With DFT-LDA, we obtain for CaCO3 (space group Ama2) a cell volume V of 227.3 Å³ and a number of formula units Z of 4.

Calculations on Al2InCsBr8 (space group R-3, #148) with r²SCAN+rVV10 yield a cell volume V (hexagonal axes, 36 atoms) of 1254 Å³.